Calculated properties

We ran r2SCAN meta-GGA on KAgHgS2 (I-4m2, No. 119) and found that its cell volume V is 243.8 Å³ and its number of formula units Z is 2.
We ran DFT (PBEsol) on Pt6Pd5Ga (Immm, No. 71) and found that its volume of the conventional unit cell is 352.4 Å³, its number of formula units Z is 2 and its volume per atom is 14.68 Å³.
We ran HSE06 hybrid DFT on Ru2TiSi (Fm-3m, No. 225) and found that its unit cell volume (16 atoms) is 209.1 Å³.
We ran r2SCAN+U on CsO (I4/mmm, No. 139) and found that its unit cell volume (4 atoms) is 113.8 Å³ and its volume per atom is 28.45 Å³.
When HoZn3 (Pnma, No. 62) is calculated with r2SCAN meta-GGA, the unit-cell volume is 283.0 Å³, the number of formula units Z is 4 and the volume per atom is 17.69 Å³.
We ran r2SCAN meta-GGA on CaPdSn4 (Cmmm, No. 65) and found that its conventional cell volume (24 atoms) is 616.3 Å³.
When CsCl-type CsI (Pm-3m, No. 221) is calculated with DFT (PBEsol), the volume of the conventional unit cell is 91.28 Å³ and the number of atoms in the cell is 2.
When Ta5MoC5 (P1, No. 1) is calculated with r2SCAN meta-GGA, the cell volume (11 atoms) is 130.4 Å³ and the volume per atom is 11.85 Å³.
When GaYN2 (Pmc21) is calculated with DFT (PBE), the cell volume V (Z = 2) is 117.9 Å³ and the volume per atom is 14.74 Å³.
We ran HSE06 hybrid DFT on TlCdBr3 (Pnma) and found that its unit cell volume is 633.8 Å³, its number of formula units Z is 4 and its volume per atom is 31.69 Å³.
We ran r2SCAN meta-GGA on NaCd4As3 (R-3m, No. 166) and found that its cell volume V (hexagonal axes) is 589.4 Å³, its number of atoms in the cell is 24 and its volume per atom is 24.56 Å³.
We ran MACE-MPA-0 (machine-learned potential) on NbAs (R3m) and found that its cell volume (hexagonal axes, 12 atoms) is 212.9 Å³ and its volume per atom is 17.74 Å³.
We ran revTPSS on ScZrZn2 (Fm-3m) and found that its unit cell volume (16 atoms) is 281.4 Å³.
When MgC2 (P42/mnm, No. 136) is calculated with PET-MAD-S 1.6 (machine-learned potential), the cell volume V is 77.37 Å³ and the number of atoms in the cell is 6.
We ran SevenNet-0 (machine-learned potential) on CdAuF5 (P-1, No. 2) and found that its conventional cell volume is 123.4 Å³ and its number of atoms in the cell is 7.
We ran DFT (PBEsol) on LaNiIn3 (I-4m2, No. 119) and found that its cell volume is 230.4 Å³ and its number of formula units Z is 2.